Q: What does DFT (PBEsol) give for In2CuAgS4 in #40?
A: The energy per atom referenced to the I-42m atomic arrangement is 28.76 meV/atom.

Q: What does HISS give for substitutional silver on the palladium site (Ag(Pd)) in PdTe2 in #164 (substituted fraction x = 1/9)?
A: The average DOS within approximately ±0.4 eV of the Fermi level is 0.358 states/eV per atom.

Q: What does DFT (r2SCAN) give for AuRh3Y4 in #123?
A: The density ρ is 8.63 g/cm3.

Task: estimate the r²SCAN+rVV10 result for CsYCoS3 in Cmcm.
Answer: total magnetic moment per atom 0.00 μB/atom

Task: estimate the hybrid DFT (HSE06) result for Al3FeNa4O8 in #1.
Answer: calculated lowest direct bandgap 5.12 eV

Q: What does hybrid DFT (HSE06) give for Ba2CaZn2As2F4 in I4/mmm?
A: The calculated lowest direct bandgap is 1.29 eV.

Q: What does DFT (r2SCAN) give for KLiRhF6 in P312?
A: The CBM effective mass is 16.00 m0.

Q: What does DFT (r2SCAN) give for CuAl3Se5 in P1?
A: The electron Fröhlich coupling constant is 0.371, the electron polaron binding energy Ep is 15 meV, the electron polaron effective mass is 0.21 m0, the hole–LO-phonon Fröhlich coupling αh is 1.08, the hole polaron stabilization energy is 45 meV and the average energy of the polar longitudinal-optic modes is 41 meV.

Task: estimate the r²SCAN+rVV10 result for C4H11ClSi in Pna21.
Answer: mean energy of the filled chlorine 3p states measured from the valence band edge -1.82 eV

Task: estimate the r²SCAN+rVV10 and r²SCAN result for GaTe in R-3m.
Answer: ν of the strongest IR band 180 1/cm, integrated intensity of the strongest infrared absorption band 204 km/mol, sum of infrared (IR) band intensities 216 km/mol and maximum polar LO phonon wavenumber 204 1/cm

Task: estimate the HSE06+SOC result for RhSi3P3 in #4.
Answer: intrinsic electrical conductivity divided by the relaxation time at 900 K 0.00025 ×10¹⁸ per Ω m s

Task: estimate the DD-RSH-CAM result for a nitrogen vacancy (V(N)) in zincblende GaN.
Answer: (3+/2+) triple donor level above the valence band 0.59 eV, (3+/2+) triple donor level below the conduction band 2.83 eV, (2+/+) double donor level above the valence band 0.75 eV, (2+/+) double donor level below the conduction band 2.67 eV, (+/0) donor level above the valence band 3.40 eV and (+/0) donor level below the conduction band 0.03 eV

Task: estimate the r²SCAN+rVV10 result for tantalum disilicide (0001) [P6_422] covered by yttrium dihydride (111) [Fm-3m].
Answer: separation work 2.39 J/m^2, shortest interatomic distance across the interface 1.93 Å and work function difference (YH2 minus TaSi2) -1.27 eV

Q: What does r²SCAN+rVV10 give for HgBa2O2Br2 in #12?
A: The elastic stiffness constant C11 is 81.8 GPa, the elastic stiffness constant C12 is 29.6 GPa, the elastic stiffness constant C13 is 28.9 GPa, the elastic stiffness constant C22 is 61.9 GPa, the elastic stiffness constant C23 is 30.1 GPa and the elastic stiffness constant C33 is 52.0 GPa.

Task: estimate the r²SCAN+U result for vistepite (SnMn4H2Si4B2O18).
Answer: mean Bader charge on manganese atoms 1.59 e, mean Bader charge on tin atoms 2.63 e, mean Bader charge on hydrogen atoms 0.64 e, mean Bader charge on silicon atoms 3.33 e, mean Bader charge on boron atoms 2.44 e and mean Bader charge on oxygen atoms -1.58 e

Task: estimate the DFT (r2SCAN) result for MnNi6Ga in P4/mmm.
Answer: on-site magnetic moment m_Mn 3.53 μ_B and on-site magnetic moment m_Ga -0.04 μ_B

Q: What does r²SCAN with HSE06 band edges give for a zirconium-on-lanthanum antisite defect (Zr(La)) in Zr3La4O12 in #1 (1a site at x = 0.56, y = 0.09, z = 0.26, growth conditions giving the lowest defect formation energy)?
A: The ΔHf (EF = E_VBM + Eg/2) is -1.06 eV.

Task: estimate the r²SCAN+rVV10 result for Bi2Ca4S in #139 (remark: has imaginary modes).
Answer: most negative phonon frequency -43 1/cm, max. phonon frequency 433 1/cm and highest LO phonon frequency at Γ 433 1/cm

Q: What does DFT (PBEsol) give for MgHf4TiNi6 in Imm2 (+0.5% biaxial strain in the (001) plane)?
A: The calculated bandgap is 0.00 eV.

Q: What does DFT (r2SCAN) give for AlZn5Ag6 in #65?
A: The unscreened plasma energy of the conduction electrons is 8.59 eV, the smallest principal value of unscreened ħω_p is 8.37 eV, the lowest volume plasmon energy Ep is 10.99 eV, the LSPR quality factor −ε′/ε″ (λ = 633 nm) is 0.54, the total solar absorptance of an opaque surface is 21 % and the daylight transmission at 10 nm thickness is 29 %.

Task: estimate the DFT (r2SCAN) result for Re4CN in P-6m2.
Answer: rigidity modulus 243 GPa and elastic modulus 612 GPa

Q: What does DFT (r2SCAN) give for KTa8B2Te8 in Cm?
A: The total magnetic moment per atom is 0.00 μB/atom.

Task: estimate the SCAN result for skutterudite RhSb3.
Answer: lattice parameter a 9.255 Å
As measured, it has a = 9.229 Å (skutterudite, 298 K).

Task: estimate the hybrid DFT (HSE06) result for the carbon-tin pair (C(Si)–Sn(Ge)) in zincblende SiGe in #216 (ordered alloy structure) (remark: C_Si–Sn_Ge(0) can rearrange into a lower defect; C_Si(0) can rearrange into a lower defect; Sn_Ge(0) can rearrange into a lower defect).
Answer: E_bind for Fermi level at the valence band maximum (energy released on pairing) 0.35 eV, E_bind for Fermi level in the middle of the gap (energy released on pairing) 0.35 eV, E_bind for Fermi level at the conduction band minimum (energy released on pairing) 0.35 eV and E_bind for neutral defects (energy released on pairing) 0.35 eV

Task: estimate the DFT (r2SCAN) result for the (001) surface of CaAs2 in P21/m (ending in As over Ca).
Answer: specific surface energy 0.69 J/m^2

Q: What does r²SCAN+SOC give for MnFe in Pmma?
A: The magnetocrystalline anisotropy constant is 0.98 MJ/m³ and the MAE is 0.082 meV per magnetic atom.

Task: estimate the r²SCAN+rVV10 result for Bi5GaBa2 in #107.
Answer: calculated band gap in the presence of spin-orbit coupling 0.00 eV

Task: estimate the DFT (r2SCAN) result for MgZnF4 in Pnc2.
Answer: largest component of the Pockels tensor 0.42 pm/V, maximum electro-optic figure of merit n³r 1.35 pm/V and largest electro-optic n³r normalised to the permittivity along the field 0.21 pm/V

Task: estimate the r²SCAN+rVV10 with HSE06 band edges result for P2/c InNbO4(010) on P63mc AlN(11-20).
Answer: valence band offset (InNbO4 relative to AlN) -0.98 eV and conduction band offset (InNbO4 relative to AlN) -1.75 eV

Q: What does hybrid DFT (HSE06) give for RuCu2SiSe4 in #121?
A: The calculated bandgap is 0.97 eV.

Task: estimate the DFT (r2SCAN) result for RbLiO in Pnma.
Answer: calculated bandgap 3.00 eV

Task: estimate the DFT (r2SCAN) result for a neutral scandium vacancy (V(Sc)) in ScYTe in #129 (24-site supercell, all Δμ = 0 relative to the elemental phases).
Answer: E_f 0.12 eV